Computed values

[r2SCAN+D3(BJ)] COS (carbonyl sulfide) (space group R3m): unit-cell volume (hexagonal axes, 9 atoms) = 187.4 Å³, volume per atom = 20.82 Å³
[r2SCAN meta-GGA] CoOs3Si6 (cobalt osmium silicide) (space group P-4c2): volume of the conventional unit cell (Z = 2) = 270.6 Å³
[MACE-MPA-0 (a learned potential that was trained on PBE), at its own relaxed structure and not DFT's] wurtzite MgTe (space group P63mc): unit cell volume = 138.0 Å³, number of atoms in the cell = 4
[MACE-MPA-0 (machine-learned potential)] Na3AlP2 (sodium aluminum phosphide) (space group Ibam): unit cell volume (Z = 4) = 539.8 Å³
[r2SCAN meta-GGA] WMo2C3 (tungsten molybdenum carbide) (space group Cm): unit cell volume = 124.9 Å³, number of atoms in the cell = 12
[MACE-MPA-0 (machine-learned potential)] NbC (niobium carbide) (space group P63/mmc): cell volume V = 52.88 Å³, number of atoms in the cell = 4
[HSEsol] CsYSiS4 (space group P212121): unit cell volume = 735.6 Å³, number of formula units Z = 4
[r2SCAN+D3(BJ)] HfSn3S6Se2 (space group P3m1): cell volume = 284.2 Å³, number of formula units Z = 1